Computed values

* HfSSe in P3m1, No. 156: PBE+D3(BJ) volume of the conventional unit cell (Z = 1) 68.62 Å³
* Hg3HfTe2F6 in P-3m1, No. 164: optB86b-vdW volume of the conventional unit cell (12 atoms) 267.8 Å³
* titanium oxybromide in Pmmn, No. 59: r²SCAN+U+rVV10 volume of the conventional unit cell (6 atoms) 113.2 Å³
* hR24-WB3 in R-3m: r²SCAN volume of the conventional unit cell (hexagonal axes, Z = 6) 219.4 Å³
* Ge2Sc2Te5 in Cm: PET-MAD-S 1.6 (machine-learned potential) volume of the conventional unit cell 529.4 Å³, number of formula units Z 2
* Al3P2As in Cm, No. 8: GFN1-xTB (tight binding) volume of the conventional unit cell (24 atoms) 514.4 Å³
* Rb2Sn2O3 in Cmcm, No. 63: r²SCAN volume of the conventional unit cell 651.3 Å³, number of atoms in the cell 28
* nickel arsenic sulfide in Pmn21, No. 31: HISS volume of the conventional unit cell (Z = 2) 92.28 Å³
* LaRu3Si2 in P6/mmm: SevenNet-l3i5 (machine-learned potential) volume of the conventional unit cell (6 atoms) 101.7 Å³, volume per atom 16.94 Å³
* MgBeSnPbAs4 in I-4, No. 82: HSE06 volume of the conventional unit cell (16 atoms) 404.3 Å³
* V3SiC in Cmcm: r²SCAN+rVV10 volume of the conventional unit cell (Z = 4) 227.8 Å³
* WGaAl2 in I4/mmm, No. 139: PBEsol volume of the conventional unit cell 118.8 Å³, number of formula units Z 2
* InAl2P2As in Cm, No. 8: PBEsol volume of the conventional unit cell (Z = 2) 272.8 Å³, volume per atom 22.73 Å³
* lead hafnate in R-3, No. 148: r²SCAN volume of the conventional unit cell (hexagonal axes, Z = 6) 521.4 Å³
* Ti2FeH2 in I4/mmm, No. 139: r²SCAN+rVV10 volume of the conventional unit cell 92.93 Å³, number of formula units Z 2, volume per atom 9.293 Å³
* InGaAl2O6 in Cm, No. 8: LDA volume of the conventional unit cell 213.6 Å³, number of atoms in the cell 20
* rock-salt VC in Fm-3m: SCAN volume of the conventional unit cell (8 atoms) 71.47 Å³
* Sn7C in Pmm2: MS0 volume of the conventional unit cell 234.7 Å³, number of formula units Z 1
* lanthanum aluminate in Imma, No. 74: PBE volume of the conventional unit cell 224.3 Å³, number of formula units Z 4
* Li2PrBr3 in R3m, No. 160: r²SCAN+rVV10 volume of the conventional unit cell (hexagonal axes) 409.0 Å³, number of atoms in the cell 18
* NaLa(SO4)2·H2O in P3121, No. 152: r²SCAN volume of the conventional unit cell (Z = 3) 561.6 Å³
* rock salt zirconium carbide in Fm-3m, No. 225: r²SCAN, at 300 K with vibrations volume of the conventional unit cell (Z = 4) 105.4 Å³
* wurtzite magnesium oxide in P63mc, No. 186: PET-MAD-S 1.6 (machine-learned potential) volume of the conventional unit cell (4 atoms) 47.17 Å³
* Ni5InS2 in I4/mmm, No. 139: r²SCAN volume of the conventional unit cell (16 atoms) 238.2 Å³
* CaAuSi2 in P63/mmc: PBEsol volume of the conventional unit cell (8 atoms) 158.3 Å³
* Au4Cr in I4/m, No. 87: SevenNet-l3i5 (machine-learned potential) (remark: not the ground state) volume of the conventional unit cell 175.2 Å³, number of atoms in the cell 10, volume per atom 17.52 Å³
* CsH4F5 in Fdd2, No. 43: r²SCAN volume of the conventional unit cell (Z = 8) 1150 Å³, volume per atom 14.38 Å³
* In3GeTe4 in R-3m: r²SCAN+rVV10 volume of the conventional unit cell (hexagonal axes) 691.2 Å³, number of formula units Z 3
* BaPb2F6 in P-62m, No. 189: PBE0 volume of the conventional unit cell 149.0 Å³, number of atoms in the cell 9
* MgHfH4 in P4/mmm, No. 123: r²SCAN volume of the conventional unit cell 51.36 Å³, number of formula units Z 1, volume per atom 8.560 Å³
* gallium vanadate in Cmmm, No. 65: PET-OMat-S (machine-learned potential) volume of the conventional unit cell 123.9 Å³, number of atoms in the cell 12
* Ca4AuSnN2 in Amm2, No. 38: r²SCAN volume of the conventional unit cell (16 atoms) 335.5 Å³